DFT results

[LDA (VWN)] trigonal SrLa intermetallic (P3̄m1, trigonal), lattice fixed to that of CaLa (remark: doubtful): mean Fermi velocity = 2.008 10⁵ m/s